Simulation summary

| compound | symmetry | functional | size of the largest magnetic moment inside any thallium atomic sphere [μB] |
|---|---|---|---|
| Cl₆InLiTl | P312, no. 149 | HSE | 0.28 |